Computed values

Nb2B3(010) on top of W2C(010); r2SCAN+rVV10; W_sep: 4.82 J/m²; shortest interatomic distance across the interface: 2.19 Å; contact potential difference Φ(Nb2B3) − Φ(W2C): -0.59 eV
87.2HfO2-10.3SiO2-2.6Al2O3 glass (mol%); r2SCAN+rVV10 (remark: a learned potential made the glass; this method failed its lab check; its conductivities tend to be low); κAF at 300 K: 0.799 W/(m K); thermal diffusivity α at 300 K: 0.321 mm²/s
VSb4O12 (P1); r2SCAN+U; effective electron mass at 4° to the b* axis: 1.6 m0; effective mass mn* for electrons 6° away from [10−1]: 3.8 m0; effective mass mn* for electrons 18° away from [101]: 5.1 m0
Cu3Au-type Cu3Pd; DFT (r2SCAN); E_form: -0.10 eV per atom
phosphorus (No. 53); r2SCAN+rVV10; E_exfol: 18.5 meV/Å²; exfoliation energy: 68 meV/atom; E_exf (lower-energy stacking): 25.1 meV/Å²; IE (monolayer): 5.19 eV; χ (monolayer): 4.16 eV
intermetallic Sr2Pt3AuBi4 (No. 115); r2SCAN+rVV10; absorptive part of the interband relative permittivity at 3 eV: 11; absorptive part of the interband relative permittivity at 5 eV: 7.9
zircon (ZrSiO4), complex formed by an interstitial hydrogen atom and a vacant oxygen site; hybrid DFT (HSE06) (remark: the atom fills the vacancy); E_bind (positive if bound) for Va(O)^0 + H(i)^+1 ⇌ (Va(O)–H(i))^+1: 2.01 eV
CoRh2TeO8 (Cmmm); r2SCAN+U; volume per atom: 10.7 Å³ per atom
Bi3AsS3 (P21/m), holes; r2SCAN+SOC (remark: The undoped crystal's own electrons and holes change the coefficient by 10 μV/K or more up to 10¹⁹ per cm³ at 300 K, up to 10²⁰ at 600 K and up to 10²⁰ at 900 K, and the second set's often at heavier doping and lower temperature too. Those values hang on the gap, and on giving electrons and holes the same relaxation time. r2SCAN usually makes a gap too narrow. HSE06 gives these bands a gap of 0.05 eV); max. power factor/τ (T = 300 K): 13 ×10¹⁰ W/(m K² s); max. power factor/τ (T = 600 K): 31 ×10¹⁰ W/(m K² s); max. power factor/τ (T = 900 K): 50 ×10¹⁰ W/(m K² s)
brannerite-type CdV2O6 (C2/m), Cd vacancy; r2SCAN with HSE06 band edges; (+2/+3) triple donor level above the valence band: 0.76 eV; (+2/+3) triple donor level below the conduction band: 2.93 eV; (-2/+2) transition level above the valence band: 1.42 eV; (-2/+2) transition level below the conduction band: 2.27 eV
InSiSe3 (No. 162), electron transport; r2SCAN+SOC; S (600 K, doping 1e+18 cm⁻³): -358 uV/K; S (600 K, doping 1e+19 cm⁻³): -181 uV/K; S (600 K, doping 1e+20 cm⁻³): -115 uV/K
Ca2SrBaP2O (No. 107); DFT (PBEsol); E_form: -1.73 eV per atom